r2SCAN meta-GGA gives monoclinic RhLa2CaO6 (P21/c) a volume of 13.7 Å³/atom.
r2SCAN with HSE06 band edges gives a F(O) center in rhombohedral SmOF (Δμ at the growth limit of lowest defect ΔH_f) a formation energy with Fermi level at valence band top (charge +1) of -4.51 eV.
EAM (force field) predicts that Ni2Cu3 (C2/m) has a shear modulus (Hill average) of 69.25 GPa, a Young's modulus (Hill average) of 176.4 GPa, a Poisson's ratio (Hill average) of 0.274, a longitudinal speed of sound in a polycrystal of 4.987 km/s, a transverse speed of sound in a polycrystal of 2.784 km/s and an elastic Debye temperature of 409.4 K.
r2SCAN meta-GGA predicts that AgAsO2F2 (Cmmm) has a density of 5.52 g/cm³, an energy above competing phases of 26 meV/atom and a cohesive energy of 3.65 eV/atom.
WC predicts that rhombohedral Al3CoTa2 (R-3m) has a density of states within about 0.2 eV of the Fermi level of 0.792 states/eV per atom, a shear modulus (Hill average) of 119.1 GPa, a Young's modulus (Hill average) of 294.5 GPa, an elastic constant C11 of 335.4 GPa, an elastic constant C12 of 97.87 GPa and an elastic constant C13 of 113.5 GPa.
r2SCAN shifted to the HSE06 gap predicts that triclinic Nb5InCa10O24 (P1) has a refractive index at 589 nm (at 54° from a) of 2.06, a refractive index at 589 nm (at 24° from b) of 2.08 and a refractive index at 589 nm (at 30° from c) of 2.09.
HSE06 hybrid DFT predicts that monoclinic InBiSe2 (C2/m) has a theoretical band gap with spin-orbit coupling of 0.00 eV.
r2SCAN meta-GGA gives monoclinic Ga4MgO7 (C2/c) a hole mass (at 24° from the normal to the bc plane) of 2.2 m_e, a hole mass (at 24° from c) of 8.6 m_e and a hole mass (along b) of 9.0 m_e.
r2SCAN+rVV10 predicts that tetragonal NbHg2Cl5 (I4mm) has a resistivity times mean free path along worst axis of 94.8 ×10⁻¹⁶ Ω m².
r2SCAN meta-GGA predicts that Sc2InIrO8 (Cmmm) has a states at the Fermi level per eV per atom of its element (Sc 3d) of 0.024, a states at the Fermi level per eV per atom of its element (In 5s) of 0.004, a states at the Fermi level per eV per atom of its element (In 5p) of 0.006, a states at the Fermi level per eV per atom of its element (Ir 5d) of 0.61 and a states at the Fermi level per eV per atom of its element (O 2p) of 0.16.
r2SCAN meta-GGA gives the (100) surface plane of orthorhombic PdPt2Ta (Pmmn) (13.6 Å thin film) a density of states within about 0.2 eV of the Fermi level of 0.391 states/eV per atom.
r2SCAN, corrected for spin-orbit coupling gives tetragonal WNa3O4Cl (P4/nmm) a formation energy of -2.28 eV/atom.
EAM (force field) predicts that Mo2Co5Pt (Amm2) (remark: doubtful: it relaxed to a cell whose proportions differ from the given one's by over 8%) has a transverse speed of sound in a polycrystal of 2.206 km/s and an elastic Debye temperature of 316.5 K.
r2SCAN meta-GGA predicts that Sr2Rh5Bi4 (Fmmm) has a field gradient Vzz (Sr) of 2.38 ×10²¹ V/m², a field gradient's asymmetry (Sr) of 0.70, a quadrupole coupling size (Sr) of 17.5 MHz, a highest NQR line (Sr) of 2.80 MHz, a field gradient Vzz (Bi) of -40.7 ×10²¹ V/m² and a field gradient's asymmetry (Bi) of 0.58.
r2SCAN meta-GGA gives monoclinic Ag2Pd8Ni (C2/m) a net magnetic moment of 0.29 μB/atom.
r2SCAN meta-GGA gives tetragonal In4Mg3Sc (I4/mmm) a reflectance (450 nm) of 70 %, a reflectance (550 nm) of 72 %, a reflectance (633 nm) of 71 % and a reflectance (650 nm) of 71 %.